DFT results

| Compound | Symmetry | System | Theory | Remark | Result |
|---|---|---|---|---|---|
| pirquitasite (Ag2S4SnZn) | No. 82 | Mn_Sn defect, in the growth that favours it most | r2SCAN with HSE06 band edges | further charges may be stable | formation energy E_f of the defect with charge -1 for a Fermi level at the top of the valence band 1.71 eV; formation energy E_f of the defect with charge -2 for a Fermi level at the top of the valence band 3.13 eV |
| AgZnGaS3 | Cm | - | Boltzmann equation in the hybrid HSE06 | - | proportion of lattice thermal conductivity due to interband phonon tunnelling at 300 K (Boltzmann transport, HSE06) 2.00 %; anisotropy factor κ_lat(max)/κ_lat(min) at T = 300 K from the BTE with the HSE06 hybrid functional 1.36; lowest directional lattice thermal conductivity at 300 K from the Boltzmann transport equation with HSE06 3.45 W/(m K); mean relative phonon linewidth at 300 K (BTE, HSE06) 2.70 %; mean phonon thermal conductivity at 300 K from Boltzmann transport with the HSE06 hybrid functional 4.07 W/(m K); directionally averaged HSE06 κL at 300 K with 20 nm grains 1.12 W/(m K) |
| RuSnTe | No. 14 | - | r2SCAN | - | electric field gradient Vzz at Sn -33.7 ×10²¹ V/m²; Sn quadrupolar asymmetry parameter ηQ 0.14; electric field gradient Vzz at Ru 12.6 ×10²¹ V/m²; Ru quadrupolar asymmetry parameter ηQ 0.92; size of the Ru NMR quadrupolar coupling CQ 140 MHz; max. NQR freq. (Ru) 37.6 MHz |
| O11Pb9Ti | No. 75 | - | r2SCAN+rVV10 | - | exfoliation energy 22.7 meV/Å^2; energy of exfoliation 87 meV per atom; vacuum potential jump across the isolated layer 0.45 eV; layer height h from lowest to highest nucleus 3.28 Å |
| AlCa4Sn6Zn | No. 1 | - | r2SCAN | - | formation energy from the elements -0.45 eV per atom |
| Br2I6NbTa | No. 5 | - | PBE0-1/3 | doubtful: it includes the strain energy of another functional's geometry | energy of mixing ΔE_mix (reference states: TaI3Br and NbI3Br, both in space group C2/m) -4.001 meV per atom |
| MoPt4V | No. 47 | - | r2SCAN | - | ρλ figure of merit along the worst transport axis 21.8 ×10⁻¹⁶ Ω m² |
| quartz-type GeO2 | - | V_Ge-P_Ge pair | HSE06 | the host may rearrange around P_Ge–v_Ge(+1); P_Ge–v_Ge can rearrange into a lower defect | magnetic moment (q = +1) 2 Bohr magnetons |